First-principles data

[r²SCAN] tetragonal Nb1 O4 Sc1 (space group I-4): mean surface energy of the equilibrium shape = 0.94 J/m², flatness of the equilibrium shape = 1, sphericity of the equilibrium shape = 0.82, formation energy of a 5 nm particle = -3.221 eV per atom